First-principles data

| crystal | space group | method | remark | result |
|---|---|---|---|---|
| MgGa2Se2S2 | R-3m | r2SCAN+rVV10 | without LO-TO splitting | top zone-centre optical mode 461 cm-1 |
| AuSe2Y | Ima2 | r²SCAN | - | energy above hull (E_hull) 88 meV per atom; atomisation energy per atom 4.47 eV per atom; mass density 7.71 g/cm³; spin-orbit-corrected formation energy per atom -1.312 eV per atom |